Calculated properties

Tl2Mn3Se4 [Ibam] (transition: Néel) was studied in r2SCAN linear response, where its Weiss temperature from linear-response exchange parameters equals -1424 K.
Within r2SCAN linear response, mean field, HgMn4Te4 [I4/mmm, tetragonal] (transition: Néel) is found to have a mean-field Néel temperature T_N from linear-response theory of 1021 K.
CdIr2O6 [P-31m, trigonal] was studied in r2SCAN meta-GGA, where its calculated Eg (direct) equals 0.45 eV.
AuC2FeN2 [R3m, rhombohedral] was studied in r2SCAN meta-GGA, where its mass per unit volume equals 6.02 g cm⁻³, its decomposition energy (negative if stable) equals 496 meV atom⁻¹, its crystal binding energy relative to isolated atoms equals 5.04 eV/atom and its DOS at EF equals 0.09 per eV per atom.
Within r2SCAN meta-GGA, magnesium iodate [P21, monoclinic] is found to have a V/N of 14.9 Å³/atom.
β-zinc oxalate was studied in HSE06 hybrid DFT, where its calculated bandgap equals 5.23 eV.
Within r2SCAN meta-GGA, O9Tl8V2 [R-3m, rhombohedral] is found to have a mass per unit volume of 7.30 g cm⁻³, a decomposition energy (negative if stable) of 106 meV atom⁻¹ and a crystal binding energy relative to isolated atoms of 4.13 eV/atom.
Within r2SCAN, niobium-doped MoSe2 with a dopant concentration of 10^20.7 cm⁻³, grown at 800 °C and anion share 0.6 is found to have a log10 hole carrier concentration (cm-3) of 20.70, an acceptor transition level relative to the VBM of 0.0840 eV, a log₁₀ of the solubility C_sol in cm⁻³ of 20.76 and a supersaturation in energy terms of -0.0330 eV.
A sheet of CuTe2Cl [P21/c] (3 layers) was studied in PET-OMat-S+D3(BJ) (machine-learned potential), where its energy of cleavage equals 0.48 J/m^2.
delafossite CuO2Y [R-3m, rhombohedral] was studied in GGA-PBE (remark: doubtful), where its hole effective mass (harmonic mean over directions) equals 1.725 m0.
manganese diselenide [Pa-3, cubic] was studied in GGA-PBEsol, where its DOS near EF (about ±0.4 eV) equals 0.743 states/eV per atom, its spin polarisation near the Fermi level equals -86.22 % and its maximum site-projected spin moment equals 1.166 μ_B. Experiment gives MnSe2 (cubic, Pa-3) an ordered moment of 5 μB (for Mn, 4.2 K).
BrH5O2 [C2/m, monoclinic] was studied in r2SCAN+rVV10, where its magnetic moment per atom equals 0.00 μB per atom.